orthorhombic Si2H2S [Cmcm, #63]; HSE; theoretical least direct gap 1.96 eV
diamond (carbon), (001)-plane biaxial strain: +1.6%; PET-OMAD-S (machine-learned potential); energy relative to the unstrained cell 9.214 meV/atom; mean in-plane stress, positive in tension 16.39 GPa